{"compound": "Ca2Fe3O8", "space_group": "P-1", "method": "r²SCAN+U", "elastic constant (C44) [GPa]": 30.7, "elastic constant (C55) [GPa]": 52.8, "elastic constant (C66) [GPa]": 62.5, "elastic constant (C14) [GPa]": 14.2, "elastic constant (C15) [GPa]": -5.9, "elastic constant (C16) [GPa]": 22.3}
{"compound": "NbW", "space_group": "Cmmm", "method": "r²SCAN", "elastic constant (C44) [GPa]": 110, "elastic constant (C55) [GPa]": 58.7, "elastic constant (C66) [GPa]": 62.2}